First-principles data

Within HSE06 hybrid DFT, an Ir-for-Ti substitution in amorphous TiO₂ (remark: this method missed its lab check; a learned potential made the glass; only 2 of 6 sites gave a value) is found to have a standard deviation of the site distribution of vertical levels for the -2 to -3 transition, referenced to the valence band top of 0.18 eV.

A Eu-for-Hf substitution in amorphous HfO₂ was studied in HSE06 hybrid DFT (remark: this method missed its lab check; a learned potential made the glass; only 2 of 5 sites gave a value), where its standard deviation of the site distribution of vertical levels for the -1 to 0 transition, referenced to the valence band top equals 0.02 eV.

Within HSE06 hybrid DFT, electrons trapped by the film itself in amorphous Al₂SiO₅ (remark: this method missed its lab check; a learned potential made the glass; HSE06 spreads holes too much in silica) is found to have a standard deviation of the site distribution of vertical levels for the -1 to 0 transition, referenced to the valence band top of 0.38 eV and a standard deviation of the site distribution of vertical levels for the -2 to -1 transition, referenced to the valence band top of 0.80 eV.

Within HSE06 hybrid DFT, a H interstitial in amorphous ZrSiO₄ (remark: this method missed its lab check; a learned potential made the glass; only 3 of 6 sites gave a value) is found to have a standard deviation of the site distribution of vertical levels for the 0 to +1 transition, referenced to the valence band top of 0.18 eV.

A Zr-for-Si substitution in amorphous Si₂N₂O was studied in HSE06 hybrid DFT (remark: this method missed its lab check in oxides; a learned potential made the glass; often inside a band), where its standard deviation of the site distribution of vertical levels for the 0 to -1 transition, referenced to the valence band top equals 0.33 eV.

Electrons trapped by the film itself in amorphous ZrO₂ was studied in HSE06 hybrid DFT (remark: this method missed its lab check; a learned potential made the glass; only 3 of 6 sites gave a value; often inside a band), where its standard deviation of the site distribution of vertical levels for the -1 to -2 transition, referenced to the valence band top equals 0.02 eV.

Mo on Te's site in amorphous TeO2 was studied in HSE06 hybrid DFT (remark: this method missed its lab check; a learned potential made the glass; only 2 of 6 sites gave a value), where its standard deviation of the site distribution of vertical levels for the 0 to -1 transition, referenced to the valence band top equals 0.01 eV.

O vacancy in amorphous La2Hf2O7 was studied in HSE06 hybrid DFT (remark: this method missed its lab check; a learned potential made the glass; only 2 of 6 sites gave a value), where its standard deviation of the site distribution of vertical levels for the 0 to -1 transition, referenced to the valence band top equals 0.11 eV.